| Formula | Symmetry | Method | Remark | Result |
|---|---|---|---|---|
| As4 O9 Sm2 | P-1 | r2SCAN+rVV10 | 4f moments left out | total magnetic moment per formula unit 0.00 μB |
| barium mercury manganese bromide (BaHgMnBr4) | P21/m | r2SCAN+U+rVV10 | - | total magnetic moment 0.00 μB/formula unit |